DFT results

| Crystal | Symmetry | Theory | Electronic density of states at the Fermi level N(E_F) [per eV per atom] |
|---|---|---|---|
| Au4In2SnBi | Fmmm | DFT (r2SCAN) | 0.38 |
| Ga16Pt7Ti6 | Fm-3m, #225 | DFT (r2SCAN) | 0.35 |
| Zn5Pt6Zr | Cmmm, #65 | DFT (r2SCAN) | 0.20 |
| AlIn3Pd4 | R3, #146 | DFT (r2SCAN) | 0.31 |
| Co9EuSi2 | I4_1/amd, #141 | DFT (r2SCAN) | 0.88 |
| AlZn2Pt | Pmmn, #59 | DFT (r2SCAN) | 0.25 |
| Ni3ZrSi2 | P6/mmm, #191 | DFT (r2SCAN) | 0.34 |
| Ag2MgGe | P4/mmm, #123 | DFT (r2SCAN) | 0.29 |
| IrTa8Ti2 | C2/m, #12 | DFT (r2SCAN) | 1.10 |
| Rh3Sc2O8 | C2/m, #12 | DFT (r2SCAN) | 0.31 |
| Sc2Pd5Pt | Pbam | DFT (r2SCAN) | 0.65 |
| Co6Fe | I4/mmm, #139 | DFT (r2SCAN) | 0.80 |
| AlRu5Ti4 | P4/mmm, #123 | DFT (r2SCAN) | 0.22 |
| InZn2Au2Ca | P-3m1, #164 | DFT (r2SCAN) | 0.32 |
| InNi4La2Si3 | P-4m2, #115 | DFT (r2SCAN) | 0.67 |
| Mg2Ag6Sn | C2/m | DFT (r2SCAN) | 0.25 |
| Mg12In3Bi | P4/mmm | DFT (r2SCAN) | 0.43 |
| Y3Ag2Si4 | C2/m | DFT (r2SCAN) | 0.34 |
| GaTi2S4 | Fd-3m | DFT (r2SCAN) | 0.14 |
| GaPt2 | P6_3/mmc, #194 | DFT (r2SCAN) | 0.23 |
| Fe2MnSi | P4/mmm | DFT (r2SCAN) | 0.30 |
| Ga3Sr2Ba2 | C2/m, #12 | DFT (r2SCAN) | 0.69 |
| SnTe2Se | Cmcm, #63 | r2SCAN+rVV10 | 0.36 |
| Co9WTa2 | P4/mmm, #123 | DFT (r2SCAN) | 0.47 |
| SrRh3C | Pm-3m | DFT (r2SCAN) | 0.63 |
| Pt8Co2V | C2/m, #12 | DFT (r2SCAN) | 0.91 |
| Ag2Mg3Sc | P6_3/mmc, #194 | DFT (r2SCAN) | 0.63 |
| TlMnTiS3 | Cmcm | DFT (r2SCAN) | 0.28 |
| Mo5C2 | C2/c, #15 | DFT (r2SCAN) | 0.60 |
| CeScSi-type TiTbGe | - | DFT (r2SCAN) | 0.45 |
| Cu3Ti4Y2N3 | C2/c, #15 | DFT (r2SCAN) | 0.65 |
| ErTiSi | P4/nmm | DFT (r2SCAN) | 0.41 |